Task: estimate the r2SCAN result for Cu2SnSiAs4 in I-4, no. 82.
Answer: conventional cell volume 352.2 Å³, number of formula units Z 2 and volume per atom 22.01 Å³

Q: What does r2SCAN+rVV10 give for Sb4Se5S in P21/m?
A: The conventional cell volume (20 atoms) is 550.4 Å³ and the volume per atom is 27.52 Å³.